Computed values

Task: estimate the r2SCAN+U+rVV10 result for MnTiF₆·6H₂O [R3̄].
Answer: E_hull 0.0 meV atom⁻¹ and density 2.08 g/cm3
As measured, MnTiF6(H2O)6 (R-3m) has a density of 2.07 g/cm³ (pycnometry).

Task: estimate the r2SCAN+rVV10 result for SrSnS₂ [P4/mmm].
Answer: E_hull 51 meV atom⁻¹, cohesive energy (E_coh) 4.35 eV/atom, density 4.36 g/cm3 and formation enthalpy with spin-orbit coupling -1.455 eV/atom

Task: estimate the r2SCAN+U result for Tl₂Co₃RuF₁₂ [C2/m].
Answer: E_hull 51 meV atom⁻¹, density 5.18 g/cm3 and formation enthalpy with spin-orbit coupling -2.150 eV/atom

Task: estimate the r2SCAN meta-GGA result for In₃CrS₆ [R3].
Answer: E_hull 40 meV atom⁻¹, cohesive energy (E_coh) 3.64 eV/atom and density 4.68 g/cm3

Q: What does r2SCAN+rVV10 give for Cs₂PuO₂Br₄ [P2₁/c]?
A: The E_hull is 65 meV atom⁻¹, the cohesive energy (E_coh) is 3.97 eV/atom, the density is 4.89 g/cm3 and the formation enthalpy with spin-orbit coupling is -2.123 eV/atom.

Task: estimate the r2SCAN meta-GGA result for Li₃ZrV₂Se₆ [C2/m].
Answer: E_hull 2 meV atom⁻¹, cohesive energy (E_coh) 4.25 eV/atom and density 4.89 g/cm3

Q: What does r2SCAN+U give for SrCa7Mn5Ti3O24 [Cm]?
A: The E_hull is 22 meV atom⁻¹ and the density is 4.52 g/cm3.

Task: estimate the r2SCAN+rVV10 result for Ca₅CdSe₆ [C2/m].
Answer: E_hull 27 meV atom⁻¹, cohesive energy (E_coh) 4.43 eV/atom and density 4.31 g/cm3

Task: estimate the r2SCAN+U result for perovskite TlMnF₃.
Answer: E_hull 0.0 meV atom⁻¹, density 6.88 g/cm3 and formation enthalpy with spin-orbit coupling -2.540 eV/atom
Measurements on it find a density of 6.79 g/cm³ (cubic perovskite).

Task: estimate the r2SCAN+rVV10 result for Ba2TiS4 [P21/m].
Answer: E_hull 0.0 meV atom⁻¹, cohesive energy (E_coh) 5.23 eV/atom and density 3.84 g/cm3

Task: estimate the r2SCAN+rVV10 result for Mg₃MnSe₄ [P4̄3m].
Answer: E_hull 33 meV atom⁻¹, cohesive energy (E_coh) 3.77 eV/atom and density 3.57 g/cm3

Q: What does r2SCAN+rVV10 give for LaTeCl [Pnma]?
A: The E_hull is 0.0 meV atom⁻¹, the cohesive energy (E_coh) is 5.05 eV/atom, the density is 5.92 g/cm3 and the formation enthalpy with spin-orbit coupling is -2.363 eV/atom.

Task: estimate the r2SCAN+rVV10 result for BaHfSeS₂ [P4/mmm].
Answer: E_hull 58 meV atom⁻¹, cohesive energy (E_coh) 5.59 eV/atom, density 5.91 g/cm3 and formation enthalpy with spin-orbit coupling -2.036 eV/atom

Q: What does r2SCAN meta-GGA give for antiperovskite Ca₃SbN?
A: The E_hull is 0.0 meV atom⁻¹, the cohesive energy (E_coh) is 4.02 eV/atom, the density is 3.73 g/cm3 and the formation enthalpy with spin-orbit coupling is -1.298 eV/atom.

Q: What does r2SCAN+rVV10 give for CsMnSe₂ [Immm]?
A: The E_hull is 79 meV atom⁻¹, the cohesive energy (E_coh) is 3.47 eV/atom and the density is 4.44 g/cm3.

Task: estimate the r2SCAN+U result for Fe₂PaWO₈ [I4̄m2].
Answer: E_hull 217 meV atom⁻¹ and density 7.44 g/cm3

Q: What does r2SCAN+rVV10 give for C13H14FNO2S2Si [P-1]?
A: The E_hull is 390 meV atom⁻¹, the cohesive energy (E_coh) is 4.71 eV/atom and the density is 1.47 g/cm3.

Task: estimate the r2SCAN meta-GGA result for Zn₂NBr [Pnma].
Answer: E_hull 0.0 meV atom⁻¹, cohesive energy (E_coh) 2.78 eV/atom and density 5.16 g/cm3

Task: estimate the r2SCAN+U+rVV10 result for KMoCl₅ [C2/c].
Answer: E_hull 85 meV atom⁻¹ and density 2.66 g/cm3

Task: estimate the r2SCAN+rVV10 result for Ru₄H₃BC₁₂O₁₂ [Cm].
Answer: E_hull 326 meV atom⁻¹, cohesive energy (E_coh) 5.83 eV/atom and density 2.72 g/cm3

Task: estimate the r2SCAN meta-GGA result for Cu2HgGeSe2S2 [Fmm2].
Answer: E_hull 23 meV atom⁻¹, cohesive energy (E_coh) 3.22 eV/atom, density 6.00 g/cm3 and formation enthalpy with spin-orbit coupling -0.335 eV/atom

Task: estimate the r2SCAN meta-GGA result for ZnBe₂Cl₆ [C2/c].
Answer: E_hull 15 meV atom⁻¹, cohesive energy (E_coh) 3.42 eV/atom and density 2.40 g/cm3

Task: estimate the r2SCAN meta-GGA result for Cu3GeO2(PO4)2 [P21/m].
Answer: E_hull 17 meV atom⁻¹, cohesive energy (E_coh) 4.85 eV/atom and density 4.47 g/cm3

Task: estimate the r2SCAN meta-GGA result for Ra₂AlCmO₅ [P2₁/m].
Answer: E_hull 0.0 meV atom⁻¹, cohesive energy (E_coh) 5.87 eV/atom, density 8.56 g/cm3, net magnetic moment 0.00 μB per formula unit and formation enthalpy with spin-orbit coupling -3.145 eV/atom

Task: estimate the r2SCAN+U+rVV10 result for Li₂SrMnBr₆ [R3].
Answer: E_hull 50 meV atom⁻¹ and density 3.93 g/cm3

Task: estimate the r2SCAN meta-GGA result for tetragonal YOF [P4/nmm].
Answer: E_hull 17 meV atom⁻¹, cohesive energy (E_coh) 6.81 eV/atom and density 5.14 g/cm3
In experiments on YOF (rhombohedral, R-3m), the density is 5.23 g/cm³ (powder, X-ray density, X-ray diffraction).

Q: What does r2SCAN+rVV10 give for K₃CmAs₂S₈ [C2/c]?
A: The E_hull is 0.0 meV atom⁻¹, the cohesive energy (E_coh) is 3.75 eV/atom, the density is 3.39 g/cm3, the net magnetic moment is 7 μB per formula unit and the formation enthalpy with spin-orbit coupling is -1.053 eV/atom.

Q: What does r2SCAN+rVV10 give for Rb₅SiAs₃ [Pnma]?
A: The E_hull is 0.0 meV atom⁻¹, the cohesive energy (E_coh) is 2.59 eV/atom and the density is 3.71 g/cm3.

Q: What does r2SCAN+rVV10 give for CsAg₂I₂Cl [Cmcm]?
A: The E_hull is 49 meV atom⁻¹, the cohesive energy (E_coh) is 2.80 eV/atom, the density is 4.90 g/cm3 and the formation enthalpy with spin-orbit coupling is -0.901 eV/atom.

Task: estimate the r2SCAN+rVV10 result for KNaThCl₆ [P3̄1c].
Answer: E_hull 47 meV atom⁻¹, cohesive energy (E_coh) 4.22 eV/atom, density 2.98 g/cm3 and formation enthalpy with spin-orbit coupling -2.411 eV/atom

Task: estimate the r2SCAN+rVV10 result for C₃₅H₂₄Cu₂N₂O₁₄ [P1̄].
Answer: E_hull 213 meV atom⁻¹, cohesive energy (E_coh) 5.34 eV/atom and density 1.65 g/cm3

Q: What does r2SCAN+U give for RbRaUO4 [I4mm]?
A: The E_hull is 0.0 meV atom⁻¹ and the density is 7.55 g/cm3.